Simulation summary

r²SCAN with HSE06 band edges predicts that a F-on-S substitution in orthorhombic Ta2Ni3S8 in No. 55 (site 4h at 0.08 0.36 0.5, in the growth that favours it most) (remark: further charges may be stable) has a formation energy with Fermi level at valence band top (charge +1) of 0.57 eV and a formation energy with Fermi level at valence band top (charge -1) of 2.54 eV. r²SCAN+rVV10 with HSE06 band edges gives a Ga-on-Ge substitution in α-germanium(II) sulfide (in the growth that favours it most) a formation energy with Fermi level at valence band top (charge +1) of 0.79 eV, a formation energy with Fermi level at valence band top (charge 0) of 1.14 eV and a formation energy with Fermi level at valence band top (charge -1) of 1.78 eV. r²SCAN with HSE06 band edges gives a vacant Bi site in monoclinic BiTa3O9 in No. 11 (in the growth that favours it most) (remark: By its imaginary polar vibration the perfect crystal would distort at 0 K, and these numbers are for the undistorted form) a formation energy with Fermi level at valence band top (charge +3) of 4.26 eV, a formation energy with Fermi level at valence band top (charge +1) of 3.65 eV, a formation energy with Fermi level at valence band top (charge 0) of 5.03 eV, a formation energy with Fermi level at valence band top (charge -1) of 6.26 eV and a formation energy with Fermi level at valence band top (charge -3) of 6.99 eV. r²SCAN with HSE06 band edges gives an Al-on-Ge substitution in tetragonal Li2SrGeS4 in No. 121 (in the growth that favours it most) a formation energy with Fermi level at valence band top (charge +1) of 0.62 eV, a formation energy with Fermi level at valence band top (charge 0) of 1.04 eV and a formation energy with Fermi level at valence band top (charge -1) of 1.72 eV. r²SCAN+rVV10 with HSE06 band edges predicts that a Cl-on-O substitution in monoclinic V2O3(SeO3)2 in No. 14 (site 4e at 0.06 0.54 0.84, in the growth that favours it most) (remark: further charges may be stable) has a formation energy with Fermi level at valence band top (charge +1) of -0.86 eV and a formation energy with Fermi level at valence band top (charge 0) of 1.54 eV. r²SCAN with HSE06 band edges predicts that O vacancy in SrZnSn(PO4)2 in P-1 (site 2i at 0.17 0.49 0.39, in the growth that favours it most) (remark: further charges may be stable) has a formation energy with Fermi level at valence band top (charge +2) of -1.86 eV, a formation energy with Fermi level at valence band top (charge +1) of 0.59 eV and a formation energy with Fermi level at valence band top (charge 0) of 1.87 eV. r²SCAN with HSE06 band edges predicts that Al vacancy in CaAl2SiO6 in Cc (site 4a at 0.01 0.41 0.52, in the growth that favours it most) has a formation energy with Fermi level at valence band top (charge +1) of 4.50 eV, a formation energy with Fermi level at valence band top (charge -2) of 9.32 eV and a formation energy with Fermi level at valence band top (charge -3) of 12.79 eV. r²SCAN with HSE06 band edges predicts that a F-on-S substitution in triclinic Na2Ba2UO2S4 in No. 2 (site 2i at 0.32 0.66 0.82, in the growth that favours it most) has a formation energy with Fermi level at valence band top (charge +1) of -0.74 eV and a formation energy with Fermi level at valence band top (charge 0) of 0.57 eV. r²SCAN with HSE06 band edges predicts that antisite Ta on the Li sublattice in rhombohedral LiTaF6 (lithium hexafluorotantalate) in No. 148 (in the growth that favours it most) has a formation energy with Fermi level at valence band top (charge -1) of 11.33 eV and a formation energy with Fermi level at valence band top (charge -2) of 20.00 eV. r²SCAN with HSE06 band edges predicts that a vacant Zn site in trigonal ordered Mg0.2Zn0.8Se in No. 156 (site 1b at 1/3 2/3 0.7, in the growth that favours it most) has a formation energy with Fermi level at valence band top (charge +2) of 1.38 eV, a formation energy with Fermi level at valence band top (charge 0) of 2.36 eV, a formation energy with Fermi level at valence band top (charge -1) of 2.45 eV and a formation energy with Fermi level at valence band top (charge -2) of 3.62 eV. r²SCAN with HSE06 band edges gives antisite As on the Se sublattice in tetragonal CuGa3As2Se2 in No. 115 (in the growth that favours it most) (remark: further charges may be stable) a formation energy with Fermi level at valence band top (charge -1) of 1.02 eV. r²SCAN+rVV10 with HSE06 band edges gives a vacant F site in tetragonal barium tin tetrafluoride (site 2c at 0.25 0.25 0.81, in the growth that favours it most) a formation energy with Fermi level at valence band top (charge +1) of -2.12 eV, a formation energy with Fermi level at valence band top (charge 0) of 1.38 eV and a formation energy with Fermi level at valence band top (charge -1) of 5.60 eV.